First-principles data

Experiment gives Cu4Cl2(OH)6 (atacamite, Pnma) a formation enthalpy of -396.2 kcal/mol. Cu2(OH)3Cl [P21/m] was studied in r²SCAN+U+rVV10, where its formation energy equals -1.0 eV/atom. CsBaCO3F [P-6m2] was studied in SevenNet-0 (machine-learned potential), where its formation energy equals -2.4 eV/atom. half-Heusler MnNiSb was studied in AM05, where its formation energy equals -0.1 eV/atom. Y6As2Te3S [C2/m] was studied in r²SCAN+rVV10, where its formation energy equals -1.8 eV/atom. Within r2SCAN meta-GGA, PbZnP2O7 [P21/c] is found to have a formation energy of -2.2 eV/atom. Within r2SCAN meta-GGA, TbFe6Ga6 [Immm] is found to have a formation energy of -0.3 eV/atom. Zr2WCrMo2 [C2/m] was studied in r2SCAN meta-GGA, where its formation energy equals 0.0 eV/atom. La5Ni2As [Pna21] was studied in r2SCAN meta-GGA, where its formation energy equals -0.6 eV/atom. Within r2SCAN meta-GGA, Mg6S2Se3Te [Pm] is found to have a formation energy of -1.4 eV/atom. CuAs2O6 [C2/m] was studied in r2SCAN meta-GGA, where its formation energy equals -1.2 eV/atom. Within HSE06 hybrid DFT, Ba7Cu8HgSi16O48 [P1] is found to have a formation energy of -2.5 eV/atom. TiMo2ZnC2 [P6_3/mmc] was studied in r2SCAN meta-GGA, where its formation energy equals -0.4 eV/atom. Within TPSS, LaNiSiN [P4/nmm] (remark: doubtful: it includes the strain energy of another functional's geometry) is found to have a formation energy of -1.1 eV/atom. Within HSE06 hybrid DFT, BeCN2 [I-4m2] is found to have a formation energy of -0.4 eV/atom. BaSr3Hf4O12 [Amm2] was studied in BLYP (remark: doubtful: it includes the strain energy of another functional's geometry), where its formation energy equals -3.6 eV/atom. Within r2SCAN meta-GGA, ReCo2 [Fd-3m] is found to have a formation energy of 0.1 eV/atom. Within r²SCAN+rVV10, C10H9N3O3 [P-1] is found to have a formation energy of -0.2 eV/atom. Within r²SCAN+rVV10, cubic Laves phase HfCr2 is found to have a formation energy of 0.1 eV/atom. Ba4Zr3Te10 [I4/mmm] was studied in MACE-MPA-0 (machine-learned potential), where its formation energy equals -1.2 eV/atom. CrAu8Ag2 [P-1] was studied in r2SCAN meta-GGA (remark: not the ground state; doubtful: it includes the strain energy of another functional's geometry), where its formation energy equals 0.0 eV/atom. Zr3CTe [Cmcm] was studied in r2SCAN meta-GGA, where its formation energy equals -0.9 eV/atom. Cu2RuO5 [P4mm] was studied in r²SCAN+rVV10, where its formation energy equals -0.7 eV/atom. Within r2SCAN meta-GGA, Ba5Ga2Al3Sn [P-6m2] is found to have a formation energy of -0.5 eV/atom. Within r²SCAN-L, Nb2SnTe6 [C2/m] (remark: doubtful: it includes the strain energy of another functional's geometry) is found to have a formation energy of -0.4 eV/atom.